We ran HSE06 on N on O's site next to a vacancy of O in α-SnO (P4/nmm) and found that its total magnetization for charge state q = +1 is 0 μ_B and its total magnetization for charge state q = -1 is 0 μ_B. We ran HSE06 on Cl on O's site next to Si on Zr's site in monoclinic ZrO2 (P21/c) and found that its total magnetization for charge state q = +1 is 0 μ_B and its total magnetization for charge state q = -1 is 0 μ_B. We ran HSE06 on the vacancy–vacancy complex (V_O–V_O) in alpha-Al₂O₃ (remark: v_O–v_O(-4) may not be converged; the host may rearrange around v_O–v_O(-4)) and found that its total magnetization for charge state q = -4 is 0 μ_B. When an Al dopant on a Hf site in HfZrO₄ (Pc) (compositionally ordered alloy) is calculated with HSE06 (remark: the host may rearrange around Al_Hf(+1)), the total magnetization for charge state q = +1 is 2 μ_B. When a Hf dopant on a La site in hexagonal La₂O₃ is calculated with HSE06, the total magnetization for charge state q = +1 is 0 μ_B and the total magnetization for charge state q = -1 is 0 μ_B.